DFT results

Within LDA, tetragonal lithium iodide in I4/mmm, tetragonal is found to have a cell volume (Z = 4) of 236.2 Å³ and a volume per atom of 29.53 Å³.
monoclinic Li4TiSnO6 (lithium titanium tin oxide) in C2/m, monoclinic was studied in rigid-ion Morse (force field), where its unit cell volume equals 239.8 Å³, its number of atoms in the cell equals 24 and its volume per atom equals 9.990 Å³.
triclinic NaSr4GdAg6(AsO4)6 in P1, triclinic was studied in r²SCAN, where its cell volume (42 atoms) equals 618.2 Å³ and its volume per atom equals 14.72 Å³.
ZrIrLiAl in F-43m was studied in SevenNet-l3i5 (machine-learned potential), where its unit cell volume equals 255.7 Å³, its number of formula units Z equals 4 and its volume per atom equals 15.98 Å³.
orthorhombic BaSrCuO3 (barium strontium copper oxide) in Imm2, orthorhombic was studied in LDA, where its unit cell volume (12 atoms) equals 181.0 Å³.
rhombohedral Cu-Co compound Cu3Co in R-3m, rhombohedral was studied in HSE12s, where its unit-cell volume (hexagonal axes) equals 150.1 Å³ and its number of atoms in the cell equals 12.
monoclinic In3GaTeSe2S in Pm, monoclinic was studied in rev-vdW-DF2, where its unit cell volume (8 atoms) equals 235.5 Å³ and its volume per atom equals 29.43 Å³.
6R-calcium disilicide was studied in r²SCAN, where its cell volume V (hexagonal axes, 18 atoms) equals 393.3 Å³.
orthorhombic Zr2I3Cl in Pmn21, orthorhombic was studied in r²SCAN+rVV10, where its cell volume V equals 362.5 Å³, its number of atoms in the cell equals 12 and its volume per atom equals 30.21 Å³.
hexagonal lanthanum yttriate in P-6m2, hexagonal was studied in r²SCAN+D3(BJ), where its cell volume V equals 102.7 Å³ and its number of atoms in the cell equals 5.
Within r²SCAN, cubic Y3InN (yttrium indium nitride) in Pm-3m, cubic is found to have a unit cell volume of 111.2 Å³ and a number of atoms in the cell of 5.
Within PBEsol, cubic Rb-Li-Bi compound RbLi2Bi in Fm-3m, cubic is found to have a cell volume (Z = 4) of 414.6 Å³.
orthorhombic MgBe3O4 (magnesium beryllium oxide) in Cmc21, orthorhombic was studied in HSE06, where its unit cell volume (64 atoms) equals 485.8 Å³ and its volume per atom equals 7.590 Å³.
Within PBEsol, LiMgPdSn-type VFeCoSi is found to have a volume of the unit cell of 174.3 Å³ and a number of formula units Z of 4.
Within PBEsol, hexagonal Sc7CrB16 (scandium chromium boride) in P6/mmm, hexagonal is found to have a cell volume V of 226.3 Å³, a number of atoms in the cell of 24 and a volume per atom of 9.430 Å³.
ScAu2Zn in Fm-3m was studied in HSE12s, where its conventional cell volume equals 281.9 Å³ and its number of atoms in the cell equals 16.
Within PBEsol, hexagonal Sr-Ni-Ag compound Sr2NiAg in P63/mmc, hexagonal is found to have a unit cell volume of 252.9 Å³, a number of atoms in the cell of 8 and a volume per atom of 31.62 Å³.
Within PBEsol, Mg3Cd3SeTe5 in Cm is found to have a conventional cell volume (24 atoms) of 783.3 Å³.
Within PET-OMat-S (machine-learned potential), Sc2RuCu in Fm-3m is found to have a cell volume (16 atoms) of 269.3 Å³ and a volume per atom of 16.83 Å³.
Within PBEsol, rhombohedral Tl4CsH5 (thallium cesium hydride) in R-3m, rhombohedral is found to have a unit cell volume (hexagonal axes, Z = 3) of 559.4 Å³.
Cu4Zn2Sn2Se3STe4 in Cm was studied in r²SCAN, where its cell volume equals 812.2 Å³ and its number of atoms in the cell equals 32.
triclinic WS4 (tungsten sulfide) in P1, triclinic was studied in r²SCAN+rVV10, where its unit cell volume equals 468.2 Å³ and its number of atoms in the cell equals 20.
Sn5ZnSSe5 in Pm was studied in PBE, where its cell volume V (Z = 1) equals 352.3 Å³ and its volume per atom equals 29.36 Å³.
tetragonal Ta-Zn compound TaZn8 in I4/mmm, tetragonal was studied in PBEsol, where its cell volume V (18 atoms) equals 255.8 Å³.